Calculated properties

Crystal  Space group  Theory  Result
CsPbNpO6 (cesium lead neptunium oxide)  Imma  r2SCAN  electron mass (along b) 23 m_e
GaAl3N4  Cm  r2SCAN  electron mass (at 31° from the normal to the ab plane) 0.28 m_e; electron mass (along b) 0.29 m_e; electron mass (at 31° from a) 0.30 m_e
Rb2PaPu2Se6  C2/m  r2SCAN+rVV10  electron mass (along a) 13 m_e; electron mass (along b) 21 m_e
Ba2HgSb2 (barium mercury antimonide)  Cmc2_1  r2SCAN+rVV10  electron mass (along b) 0.10 m_e; electron mass (along c) 0.21 m_e; electron mass (along a) 0.23 m_e
Ag2PtF6 (silver platinum fluoride)  P4_2/mnm  r2SCAN  electron mass (in the ab plane) 0.96 m_e
FeTh2S5 (iron thorium sulfide)  C2/c  r2SCAN  electron mass (along b) 5.4 m_e; electron mass (along [10−1]) 11 m_e; electron mass (at 25° from the normal to the ab plane) 18 m_e
V3O7(OH)  P2_1/m  r2SCAN+rVV10  electron mass (along b) 1.0 m_e; electron mass (at 2° from the normal to the bc plane) 18 m_e; electron mass (at 2° from c) 35 m_e
Cd3(SeO3)2(SeO4)  P2_1  r2SCAN  electron mass (along b) 0.85 m_e; electron mass (at 9° from the normal to the bc plane) 1.3 m_e; electron mass (at 9° from c) 2.1 m_e
RbFe2PdCl8 (rubidium iron palladium chloride)  C2/m  r2SCAN+U+rVV10  electron mass (along b) 2.9 m_e; electron mass (along a) 13 m_e
C9H14N4O4  P2_1  r2SCAN+rVV10  electron mass (along b) 4.9 m_e; electron mass (at 4° from [101]) 30 m_e
Sr2BiFeO5 (strontium bismuth iron oxide)  Cmc2_1  r2SCAN+U  electron mass (along b) 21 m_e; electron mass (along a) 30 m_e; electron mass (along c) 34 m_e
Ge2SeI2  R-3m  r2SCAN+rVV10  electron mass (in the ab plane) 0.24 m_e; electron mass (along c) 0.73 m_e
TlZr2TaO8 (thallium zirconium tantalum oxide)  Cmmm  r2SCAN  electron mass (along a) 0.32 m_e; electron mass (along c) 0.34 m_e; electron mass (along b) 1.8 m_e
Cd(NH3)2Br2  C2/m  r2SCAN+rVV10  electron mass (at 10° from the normal to the ab plane) 0.32 m_e; electron mass (along b) 0.33 m_e; electron mass (at 10° from a) 0.37 m_e
LiCrV2O7 (lithium chromium vanadium oxide)  C2  r2SCAN+U  electron mass (at 12° from [10−1]) 1.0 m_e; electron mass (at 9° from [101]) 6.2 m_e; electron mass (along b) 8.2 m_e
CsCdInF6  Imma  r2SCAN  electron mass (along b) 0.53 m_e; electron mass (along a) 0.53 m_e; electron mass (along c) 0.54 m_e
C9H16B9CoP2  P-1  r2SCAN+rVV10  electron mass (at 11° from a) 3.4 m_e; electron mass (at 16° from [01−1]) 4.1 m_e; electron mass (at 11° from [1−1−1]) 15 m_e
Tl3Bi3US8 (thallium bismuth uranium sulfide)  R-3m  r2SCAN+rVV10  electron mass (in the ab plane) 0.25 m_e; electron mass (along c) 0.22 m_e
TlBa2Cu2CmO7  Pmm2  r2SCAN  electron mass (along a) 0.66 m_e; electron mass (along c) 0.71 m_e
CaCdPH  P63mc  r2SCAN  electron mass (in the ab plane) 0.53 m_e; electron mass (along c) 0.44 m_e
CsRb2AlAs2 (cesium rubidium aluminum arsenide)  Ibam  r2SCAN+rVV10  electron mass (along a) 0.21 m_e; electron mass (along b) 0.23 m_e; electron mass (along c) 0.25 m_e
CsLiFe2I8  P-3  r2SCAN+U+rVV10  electron mass (in the ab plane) 8.7 m_e; electron mass (along c) 30 m_e
KNaHgTe2 (potassium sodium mercury telluride)  I-4m2  r2SCAN+rVV10  electron mass (in the ab plane) 0.19 m_e; electron mass (along c) 0.070 m_e
Rb3SmDy2Se6 (rubidium samarium dysprosium selenide)  C2/m  r2SCAN+rVV10  electron mass (along b) 0.46 m_e; electron mass (along a) 0.46 m_e; electron mass (normal to the ab plane) 0.69 m_e
CsPuBr5 (cesium plutonium bromide)  P-1  r2SCAN+rVV10  electron mass (along [10−1]) 8.3 m_e
Na4CeO4  C2/m  r2SCAN  electron mass (along b) 9.3 m_e
AgAlSiO4  R3c  r2SCAN  electron mass (in the ab plane) 0.68 m_e; electron mass (along c) 0.56 m_e
Mn13Al4Sb2Si2O28  C2/m  r2SCAN+U  electron mass (at 3° from a) 0.39 m_e; electron mass (along b) 0.40 m_e; electron mass (at 3° from the normal to the ab plane) 0.43 m_e
(H3O)SO3F  Pnma  r2SCAN+rVV10  electron mass (along a) 0.54 m_e; electron mass (along b) 0.57 m_e; electron mass (along c) 0.60 m_e
RbTlInCl3  C2/m  r2SCAN+rVV10  electron mass (at 19° from c) 1.1 m_e; electron mass (along b) 1.4 m_e; electron mass (at 19° from the normal to the bc plane) 2.1 m_e
RaCu3O4 (radium copper oxide)  Cmmm  r2SCAN  electron mass (along a) 0.36 m_e
GeSi2S6  C2/c  r2SCAN  electron mass (at 16° from the normal to the bc plane) 0.40 m_e; electron mass (along b) 0.88 m_e; electron mass (at 16° from c) 1.4 m_e